Calculated properties

According to r2SCAN+rVV10, La4Bi2AsS in Imma has a mean Bader charge on lanthanum atoms of 1.59 e, a mean Bader charge on bismuth atoms of -1.54 e, a mean Bader charge on arsenic atoms of -1.77 e and a mean Bader charge on sulfur atoms of -1.49 e.

At the r2SCAN level, the Mg-Rh compound MgRh in C2/m shows a mean Bader charge on magnesium atoms of 1.56 e and a mean Bader charge on rhodium atoms of -1.56 e.

At the r2SCAN level, Dy2RuB6 (dysprosium ruthenium boride) in Pbam shows a mean Bader charge on dysprosium atoms of 1.64 e, a mean Bader charge on ruthenium atoms of -0.01 e and a mean Bader charge on boron atoms of -0.55 e.

At the r2SCAN level, ErMoC2 (erbium molybdenum carbide) in Pnma shows a mean Bader charge on erbium atoms of 1.76 e, a mean Bader charge on molybdenum atoms of 1.42 e and a mean Bader charge on carbon atoms of -1.59 e.

According to r2SCAN+rVV10, the Ba-Ga-Bi compound BaGaBi2 in C2/c has a mean Bader charge on barium atoms of 1.26 e, a mean Bader charge on gallium atoms of -0.10 e and a mean Bader charge on bismuth atoms of -0.58 e.

According to r2SCAN+rVV10, CsNaB2Cl8 in P-3 has a mean Bader charge on cesium atoms of 0.88 e, a mean Bader charge on sodium atoms of 0.89 e, a mean Bader charge on boron atoms of 2.04 e and a mean Bader charge on chlorine atoms of -0.73 e.

According to r2SCAN, CaAu3Sb2 (calcium gold antimonide) in Immm has a mean Bader charge on calcium atoms of 1.45 e, a mean Bader charge on gold atoms of -0.64 e and a mean Bader charge on antimony atoms of 0.23 e.

According to r2SCAN, Ag5Au2Zn4 in C2/m has a mean Bader charge on silver atoms of -0.09 e, a mean Bader charge on gold atoms of -0.57 e and a mean Bader charge on zinc atoms of 0.39 e.

At the r2SCAN level, HoCuGe (holmium copper germanide) in P63mc shows a mean Bader charge on holmium atoms of 1.60 e, a mean Bader charge on copper atoms of -0.47 e and a mean Bader charge on germanium atoms of -1.13 e.

According to r2SCAN, MgZrPd2Cu2Al2 in P-4m2 has a mean Bader charge on magnesium atoms of 1.61 e, a mean Bader charge on zirconium atoms of 1.61 e, a mean Bader charge on palladium atoms of -1.84 e, a mean Bader charge on copper atoms of -0.84 e and a mean Bader charge on aluminum atoms of 1.07 e.

According to r2SCAN, the Ti-Pt-Zn-Ga compound TiPt4Zn2Ga in P4/mmm has a mean Bader charge on titanium atoms of 1.63 e, a mean Bader charge on platinum atoms of -0.92 e, a mean Bader charge on zinc atoms of 0.59 e and a mean Bader charge on gallium atoms of 0.86 e.

According to r2SCAN, the Sr-Pd-Au-Ga compound SrPdAuGa2 in P4/nmm has a mean Bader charge on strontium atoms of 1.43 e, a mean Bader charge on palladium atoms of -1.04 e, a mean Bader charge on gold atoms of -0.87 e and a mean Bader charge on gallium atoms of 0.24 e.

According to r2SCAN, TiTaSn in I4/mmm has a mean Bader charge on titanium atoms of 1.18 e, a mean Bader charge on tantalum atoms of 0.11 e and a mean Bader charge on tin atoms of -1.29 e.

At the r2SCAN level, the Ca-Ni compound CaNi in Pnma shows a mean Bader charge on calcium atoms of 1.28 e and a mean Bader charge on nickel atoms of -1.28 e.

According to r2SCAN, RbMoO2(AsO4) in Fddd has a mean Bader charge on rubidium atoms of 0.91 e, a mean Bader charge on molybdenum atoms of 2.82 e, a mean Bader charge on arsenic atoms of 2.85 e and a mean Bader charge on oxygen atoms of -1.10 e.

At the r2SCAN level, AcP5 (actinium phosphide) in P21/m shows a mean Bader charge on actinium atoms of 1.97 e and a mean Bader charge on phosphorus atoms of -0.39 e.